According to r2SCAN, RuPt2AgIr4 [R-3m] (remark: another spin order may be lower) has a net magnetic moment of 4.52 μB/formula unit.
According to r2SCAN, K2HfO3 [Cmcm, No. 63] has a net magnetic moment of 0.00 μB/formula unit.
According to HSE06, In4N3F3 [I213] has a net magnetic moment of 0.00 μB/formula unit.
According to r2SCAN, Cd4Mn2Se3Te3 [Pm] (remark: another spin order may be lower) has a net magnetic moment of 10.00 μB/formula unit.
According to r2SCAN, RbCoO3 [P63/mmc, No. 194] has a net magnetic moment of 2.0 μB/formula unit.
At the r2SCAN level, HfAu3 [P63/mmc, No. 194] shows a net magnetic moment of 0.00 μB/formula unit.
According to r2SCAN+rVV10, CuBr [Cmcm, No. 63] has a net magnetic moment of 0.00 μB/formula unit.
At the PBEsol level, Ti3Ni2 [P-3m1, No. 164] (remark: another spin order may be lower) shows a net magnetic moment of 1.84 μB/formula unit.
At the r2SCAN+U+rVV10 level, Cs4Mn3SnCl12 [Im-3m, No. 229] shows a net magnetic moment of 0.00 μB/formula unit.
According to r2SCAN, CaSiO2 [P21/m, No. 11] has a net magnetic moment of 0.00 μB/formula unit.
At the r2SCAN level, PmMgIr [P21/m, No. 11] (remark: 4f moments left out) shows a net magnetic moment of 0.00 μB/formula unit.
At the r2SCAN level, Mg3TeSe2 [C2/c] shows a net magnetic moment of 0.00 μB/formula unit.
At the r2SCAN level, Ti47VGe47B [Pm, No. 6] (remark: the magnetic order is undecided) shows a net magnetic moment of 0.18 μB/formula unit.
According to r2SCAN+rVV10, TlAlI4 [P21/c, No. 14] has a net magnetic moment of 0.00 μB/formula unit.
At the r2SCAN+U level, La4CoO8 [Cmmm, No. 65] shows a net magnetic moment of 1.00 μB/formula unit.
At the r2SCAN+D4 level, beta-GaSe [P63/mmc] shows a net magnetic moment of 0.00 μB/formula unit.
At the r2SCAN level, Zr4Ta4N11 [P-1] shows a net magnetic moment of 0.00 μB/formula unit.
At the r2SCAN+U+rVV10 level, FeMoO4Br [P4/nmm, No. 129] shows a net magnetic moment of 0.00 μB/formula unit.
According to HSE06, CrPt4 [I4/m, No. 87] (remark: not the ground state) has a net magnetic moment of 2.88 μB/formula unit.
At the HSE06+D3 level, AgSbS2 [Pnma, No. 62] shows a net magnetic moment of 0.00 μB/formula unit.
According to PBEsol+U, CsNdS2 [R-3m] (remark: other calculations of this phase find no net moment) has a net magnetic moment of 3.0 μB/formula unit.
According to r2SCAN+rVV10, Ba4CdZnP4 [I222] has a net magnetic moment of 0.00 μB/formula unit.
At the r2SCAN level, Zr15GeO32 [P1, No. 1] shows a net magnetic moment of 0.00 μB/formula unit.
At the r2SCAN+rVV10 level, CoPtGa2Te6 [C2/m, No. 12] shows a net magnetic moment of 0.00 μB/formula unit.
At the HSE06 level, CoRhIn2O8 [P-1] (remark: another spin order may be lower) shows a net magnetic moment of 4.00 μB/formula unit.
According to r2SCAN, SrV2O4 [P21/c, No. 14] has a net magnetic moment of 0.00 μB/formula unit.
According to WC, PbFe2HfO6 [R3, No. 146] has a net magnetic moment of 0.00 μB/formula unit.
According to r2SCAN, Ta5Ru3 [R-3m] has a net magnetic moment of 0.00 μB/formula unit.
At the r2SCAN level, CuAu-ordered CuInTe2 shows a net magnetic moment of 0.00 μB/formula unit.
At the PBE level, LiCN [Pnma, No. 62] shows a net magnetic moment of 0.00 μB/formula unit.
According to r2SCAN+D3(BJ), Ca2FeO3Br [P4/nmm] (remark: not the ground state) has a net magnetic moment of 4.72 μB/formula unit.
According to LDA, VPd5As [P4/mmm, No. 123] has a net magnetic moment of 1.67 μB/formula unit.